compound & space group & functional & result \\
\hline
Ba2AuCu & Fm-3m & DFT (PBEsol) & unit-cell volume 473.2 Å³; number of atoms in the cell 16 \\
NbSiC2 & P3m1 & r2SCAN meta-GGA & unit-cell volume (20 atoms) 246.0 Å³; volume per atom 12.30 Å³ \\
GaAlIn2O6 & R3 & DFT (PBEsol) & unit-cell volume (hexagonal axes) 319.4 Å³; number of formula units Z 3 \\
PdAsSe & P213 & DFT-LDA & unit-cell volume (12 atoms) 220.2 Å³ \\
low cristobalite (SiO2) & - & PBEsol+D3 & unit-cell volume (12 atoms) 146.6 Å³; volume per atom 12.22 Å³ \\
PdMg2La & Cmcm & r2SCAN meta-GGA & unit-cell volume 380.5 Å³; number of atoms in the cell 16 \\
OsTaLiSi & F-43m & r2SCAN meta-GGA & unit-cell volume (16 atoms) 220.9 Å³ \\
Sn2Nb & Fddd & r2SCAN meta-GGA & unit-cell volume (48 atoms) 1081 Å³ \\
Sc18CsC9 & P-31m & r2SCAN meta-GGA & unit-cell volume 620.5 Å³; number of atoms in the cell 28; volume per atom 22.16 Å³ \\
ZrSiO4 & I41/amd & r2SCAN meta-GGA & unit-cell volume (24 atoms) 262.8 Å³; volume per atom 10.95 Å³ \\
B3GaAs4 & P3m1 & DFT (PBEsol) & unit-cell volume (Z = 1) 124.2 Å³ \\
Ga3Pt2 & P-3m1 & DFT (PBE) & unit-cell volume 85.09 Å³; number of atoms in the cell 5 \\